Within SevenNet-0 (machine-learned potential), Nb4CN3 [Pmmm, No. 47] is found to have a volume of the unit cell (Z = 1) of 89.24 Å³.